Calculated properties

Cs1 Hf1 Li2 Rb1 Se4 (P2)
functional: HSE06
cell volume (Z = 1): 284.8 Å³

MoSTe (Cm)
functional: LDA
cell volume: 256.6 Å³
number of formula units Z: 4

CeMgPdSi2 (I-4m2)
functional: r2SCAN
cell volume: 187.3 Å³
number of atoms in the cell: 10

Ag2 Na1 P1 S4 (I4̄2m)
functional: LDA
cell volume (16 atoms): 334.7 Å³
volume per atom: 20.92 Å³

ZrNbCN (P21/m)
functional: PET-OMat-S (machine-learned potential)
cell volume: 95.31 Å³
number of atoms in the cell: 8

Mg1 S4 Se1 Zn4 (R3m)
functional: r2SCAN
cell volume (hexagonal axes, 30 atoms): 624.0 Å³

Bi1 O10 V5 (P1)
functional: r2SCAN+U
cell volume: 730.9 Å³
number of atoms in the cell: 64

rubidium lutetium double phosphate (P3̄m1)
functional: HSEsol
cell volume: 218.4 Å³
number of atoms in the cell: 14
volume per atom: 15.60 Å³